Calculated properties

Task: estimate the r2SCAN+U result for SrLaMnTaO6 [Pc].
Answer: effective mass of electrons 3.70 m_0